Bi4 Br2 Ca1 O6 in I4/mmm by r2SCAN+D3(BJ) → elastic stiffness coefficient c33 34.39 GPa, elastic stiffness coefficient c44 23.89 GPa, Poisson's ratio (Hill) 0.230
As1 Ca1 Ge1 Ru2 in I4mm by DFT-PBEsol → elastic stiffness coefficient c33 166.3 GPa, elastic stiffness coefficient c44 51.73 GPa, Poisson's ratio (Hill) 0.281, polycrystalline longitudinal elastic wave velocity v_l 5.251 km/s, isotropic aggregate V_S 2.897 km/s, elastic Debye temperature θ_D 369.2 K